{"formula": "MgSiO3", "sg": "Ibam", "xc": "GGA-PBEsol", "directionally averaged hole effective mass (harmonic mean) [m_0]": 2.136}
{"formula": "SrCaHgF6", "sg": "Imm2", "xc": "TASK", "remark": "doubtful", "directionally averaged hole effective mass (harmonic mean) [m_0]": 3.831}
{"formula": "In3GaSe4", "sg": "P3m1", "case": "-1.6% uniaxial strain along [11-20]", "xc": "rev-vdW-DF2", "remark": "doubtful: the gap is so narrow that the bands may be inverted", "directionally averaged hole effective mass (harmonic mean) [m_0]": 0.086}
{"formula": "YGaO3", "sg": "Pm-3m", "case": "using the LaGaO3 cell parameters", "xc": "rSCAN", "directionally averaged hole effective mass (harmonic mean) [m_0]": 0.824}
{"formula": "PdSeBr", "sg": "C2/m", "xc": "rev-vdW-DF2", "remark": "doubtful", "directionally averaged hole effective mass (harmonic mean) [m_0]": 2.022}
{"formula": "AgCu7O4", "sg": "C2/m", "xc": "GGA-PBEsol", "remark": "doubtful", "directionally averaged hole effective mass (harmonic mean) [m_0]": 0.816}
{"formula": "Ga3AlAs3Sb", "sg": "R3m", "xc": "r2SCAN meta-GGA", "directionally averaged hole effective mass (harmonic mean) [m_0]": 0.128}
{"formula": "arsenic trioxide", "sg": "C2", "xc": "rVV10", "directionally averaged hole effective mass (harmonic mean) [m_0]": 1.540}
{"formula": "YMg2SbO6", "sg": "R3", "xc": "GGA-PBEsol", "remark": "doubtful", "directionally averaged hole effective mass (harmonic mean) [m_0]": 3.319}
{"formula": "AgPbSeF", "sg": "P4/nmm", "xc": "r2SCAN meta-GGA", "directionally averaged hole effective mass (harmonic mean) [m_0]": 0.628}
{"formula": "SnHgZn2S4", "sg": "I-42m", "xc": "TASK", "directionally averaged hole effective mass (harmonic mean) [m_0]": 1.409}
{"formula": "FrRbAg2TeSe", "sg": "C2/m", "xc": "SG4", "remark": "doubtful: the gap is so narrow that the bands may be inverted", "directionally averaged hole effective mass (harmonic mean) [m_0]": 0.075}